| compound | space group | functional | bulk modulus [GPa] |
|---|---|---|---|
| MgSc3CrZr3N8 | P2/m | DFT (r2SCAN) | 223 |